Simulation summary

Q: What does r2SCAN+SOC give for the (001) facet of SrPd$_{4}$Si$_{2}$ [#136] (3.8 Å film) (remark: doubtful: it includes the strain energy of another functional's geometry)?
A: The surface formation energy is 1.32 J/m².

Task: estimate the r2SCAN+rVV10 result for the (01$\bar{1}$8) facet of SbAsTeSe$_{2}$ [#160].
Answer: surface formation energy 0.33 J/m²

Task: estimate the r²SCAN result for the (010) facet of NbCo$_{2}$B [#14] (outermost layer 2 Co, subsurface NbB).
Answer: surface formation energy 3.23 J/m²

Q: What does MACE-MPA-0 (machine-learned potential) give for the (100) facet of CdSnO$_{3}$ [#62] (11.2 Å film)?
A: The surface formation energy is 1.08 J/m².

Task: estimate the r²SCAN result for the (0001) facet of Ti$_{3}$Rh$_{2}$In$_{3}$ [#189] (outermost layer a half layer of Ti, subsurface Rh$_{2}$In$_{3}$).
Answer: surface formation energy 1.71 J/m²

Q: What does r²SCAN give for the (331) facet of ordered ZnTe$_{0.125}$Se$_{0.875}$ [#216]?
A: The surface formation energy is 0.53 J/m².

As measured, TiO2 (rutile, P42/mnm) has a mean surface energy of 2.2 J/m² (anhydrous surface).
Q: What does r²SCAN give for the (001) facet of TiO$_{2}$ [#86]?
A: The surface formation energy is 0.75 J/m².

Task: estimate the r2SCAN+rVV10 result for the (101) facet of CO$_{2}$ [#136] (outermost layer O, subsurface C).
Answer: surface formation energy 0.11 J/m²